First-principles data

* GaPO4 [I-4], window: 120 400: PBEsol frequency of the most intense Raman mode in the 120–400 cm⁻¹ range 386 1/cm, differential Raman cross-section per unit volume of the most intense peak between 120 and 400 cm⁻¹ 131.8 10⁻⁹ per cm and steradian, total Raman scattering efficiency in the 120–400 cm⁻¹ range (excluding LO modes) 195.0 10⁻⁹ per cm and steradian, fraction of the full spectrum's integrated Raman intensity due to the strongest line from 120 to 400 cm⁻¹ 60 %, ω_max(Γ) without LO-TO splitting 1036 1/cm